Calculated properties

ZrTiN2 in P4/mmm
functional: DFT (PBE)
unit cell volume (12 atoms): 132.2 Å³

α-tellurium dioxide in P4₁2₁2, no. 92
functional: r2SCAN meta-GGA
unit cell volume: 180.8 Å³
number of formula units Z: 4

GeSi₆C in Cm, no. 8
functional: GFN1-xTB (tight binding)
unit cell volume (16 atoms): 305.0 Å³
volume per atom: 19.06 Å³

InCuSiSe₄ in I-4, no. 82
functional: PET-MAD-S 1.6 (machine-learned potential)
unit cell volume (14 atoms): 353.3 Å³

Ga₄Ni₄Nb₃Ta in P-43m, no. 215
functional: r2SCAN meta-GGA
unit cell volume: 185.9 Å³
number of formula units Z: 1

V₂TiO₄ in Fd-3m, no. 227
functional: HSE06 hybrid DFT
unit cell volume (Z = 8): 612.6 Å³

Pt₃S₄ in R-3m, no. 166
functional: optB86b-vdW
unit cell volume (hexagonal axes): 373.6 Å³
number of atoms in the cell: 21

LiCu3SeS in P21
functional: r2SCAN meta-GGA
unit cell volume (Z = 2): 221.9 Å³

Ca2TiGeO6 in P4/mmm
functional: rigid-ion Morse (force field)
unit cell volume: 109.5 Å³
number of formula units Z: 1

La4Ni3O8 in I4/mmm
functional: CHGNet 0.3.0 (machine-learned potential)
unit cell volume: 415.1 Å³
number of formula units Z: 2
volume per atom: 13.84 Å³

Pd₉SrBa₂ in R-3m, no. 166
functional: r2SCAN meta-GGA
unit cell volume (hexagonal axes, Z = 3): 721.4 Å³

Nb₂SrBaO₆ in P4/mmm, no. 123
functional: MACE-MPA-0 (machine-learned potential)
unit cell volume: 139.3 Å³
number of formula units Z: 1